Simulation summary

At the r²SCAN level, MoWPt10 (C2/m) shows a conventional cell volume of 366.9 Å³ and a number of formula units Z of 2. According to GGA-PBEsol, W2VN3 (C2/m) has a unit cell volume (Z = 2) of 115.3 Å³. According to PBE0, K2Mg(CO3)(HCO3)2·H2O (P1) has a cell volume (Z = 1) of 251.8 Å³. According to GGA-PBE, BaMnPbBi (Imm2) has a unit cell volume (Z = 4) of 528.3 Å³. According to GGA-PBE, ordered CdS0.25Se0.25Te0.5 (P3m1) has a volume of the conventional unit cell of 511.3 Å³ and a number of atoms in the cell of 16. At the HSE06+D3 level, cubic Laves phase TaCo2 shows a volume of the unit cell (Z = 8) of 312.0 Å³. At the r2SCAN+U+rVV10 level, cobalt dioxide (CoO2) (C2/m) shows a unit-cell volume (12 atoms) of 118.3 Å³. At the MACE-MPA-0 (machine-learned potential) level, Ba2Au3Sb3O8 (R32) shows a volume of the unit cell (hexagonal axes, 48 atoms) of 812.8 Å³. According to GGA-PBE, ZrFeB (P4/nmm) has a unit cell volume of 75.90 Å³, a number of formula units Z of 2 and a volume per atom of 12.65 Å³. According to r2SCAN+rVV10, Sb4S3Te3 (C2/m) has a unit cell volume (20 atoms) of 586.7 Å³. According to r²SCAN, NiMn2NbO6 (P1) has a cell volume (Z = 1) of 107.8 Å³. According to r²SCAN, BaZrO3 (I4/mcm) has a volume of the conventional unit cell of 297.6 Å³ and a number of formula units Z of 4.